{"formula": "ZnZrTe2", "sg": "Amm2", "xc": "r²SCAN", "resistivity times mean free path along worst axis [×10⁻¹⁶ Ω m²]": 117}
{"formula": "V3SCl7", "sg": "Cm", "xc": "r²SCAN+U+rVV10", "electron mass (at 17° from [101]) [m_e]": 9.2, "electron mass (along b) [m_e]": 38}